First-principles data

| Formula | Space group | Method | Total magnetic moment [μB/formula unit] |
|---|---|---|---|
| orthorhombic Hf3Ti3In2 | Immm, orthorhombic | r2SCAN | 0.00 |